AlZnLa₃S₇ (P6₃, hexagonal)
functional: r2SCAN
remark: signs depend on the cell's orientation
e14 coefficient: 0.00 C m⁻²
e15 coefficient: 0.14 C m⁻²
e31 coefficient: 0.22 C m⁻²
e33 coefficient: -1.23 C m⁻²

Ag2AuSn2 (P-1)
functional: r2SCAN
width of the energy range where the principal components of Re ε differ in sign: 0.00 eV
⟨ε_2^inter⟩ (800–2500 nm): 44

Zn₄Pd₃MgSr₂ (P4̄m2, tetragonal)
functional: r2SCAN
imaginary dielectric function ε_2 (interband only) at 0.5 eV: 81
imaginary dielectric function ε_2 (interband only) at 0.75 eV: 54
imaginary dielectric function ε_2 (interband only) at 1 eV: 36
imaginary dielectric function ε_2 (interband only) at 1.25 eV: 22
imaginary dielectric function ε_2 (interband only) at 1.5 eV: 19
imaginary dielectric function ε_2 (interband only) at 2 eV: 10

Bi₂CuSc (P4/nmm, tetragonal)
functional: r2SCAN
scandium 3d occupation number per atom: 1.9
occupied Sc 3d band center relative to the Fermi level: -2.02 eV
copper 3d occupation number per atom: 9.8
occupied Cu 3d band center relative to the Fermi level: -3.39 eV
bismuth 6s occupation number per atom: 1.8
occupied Bi 6s band center relative to the Fermi level: -11.36 eV

K2ThMo3O12 (C2/c)
functional: r2SCAN
ΔE_hull: 55 meV/atom
cohesive energy: 5.77 eV atom⁻¹
mass per unit volume: 4.51 g cm⁻³
DFT+SOC formation energy: -2.513 eV atom⁻¹
experiment: density 4.75 g/cm³ (monoclinically distorted scheelite, from lattice constants, X-ray)

PaFe₂PbO₈ (I4̄m2, tetragonal)
functional: r2SCAN+U
saturation magnetisation μ_0M_s: 0.011 T
spin polarization P at the Fermi energy: 4 %

ordered Ge₀.₇₅Sn₀.₂₅ (P3m1, trigonal)
functional: HSE06
density of states within about 0.2 eV of the Fermi energy: 0.122 states/eV per atom

PdNi₅Fe₆ (Cmmm, orthorhombic)
functional: r2SCAN
saturation magnetisation μ_0M_s: 1.76 T
spin polarization P at the Fermi energy: -49 %

single-layer MoSSe (S side down)/RhTe₂
functional: r2SCAN+rVV10 with HSE06 band edges
remark: this method failed a lab check: a barrier's change between two contacts, against spectra
φ_Bn: 0.583 eV
φ_Bp: 1.364 eV

MoW₂S₆ (P6̄m2, hexagonal)
functional: r2SCAN and r2SCAN+rVV10
remark: signs depend on the cell's orientation
Pockels tensor component r22: 0.28 pm/V

tricalcium diphosphide (Ca₃P₂) (C2/m, monoclinic)
functional: r2SCAN+rVV10 and r2SCAN
wavenumber of the most intense Raman band: 253 cm⁻¹
area % of the strongest Raman peak: 20
differential Raman cross section per unit volume of the strongest line: 300 ×10⁻⁹ per cm per sr
Raman efficiency summed over all modes: 1500 ×10⁻⁹ per cm per sr
orientationally averaged clamped-ion permittivity: 6.33

CeLi₂N₂ (P3̄m1, trigonal)
functional: r2SCAN
electron Fröhlich coupling constant: 5.04
Fröhlich coupling constant α for holes: 1.34
hole-polaron binding energy E_b: 91 meV
effective mass of the hole polaron: 1.3 m0
average LO phonon energy: 67 meV

perovskite BiSrO₃
functional: PBEsol
G: 53 GPa
Young's modulus E: 138 GPa

TaB (Cmcm)
functional: r2SCAN
average linear thermal expansion coefficient at 1000 K: 6.4 10⁻⁶/K
average linear thermal expansion coefficient at 1300 K: 6.5 10⁻⁶/K

Al₃Au₂RhZrHf₂ (Amm2, orthorhombic), (010) facet, 11.6 Å thin film
functional: PBEsol
electron work function: 3.81 eV

barium fluosilicate (BaSiF₆) (R3̄, rhombohedral)
functional: RPA@r2SCAN
E_f: -3.74 eV atom⁻¹
experiment: BaSiF6 (R-3m): formation enthalpy -2952 kJ/mol